DFT results

bixbyite indium oxide, complex formed by a substitutional tin impurity at the indium site and a hydrogen interstitial (Sn_In–H_i) | HSE06 (remark: shallow levels aren't counted) | only stable charge: 2 e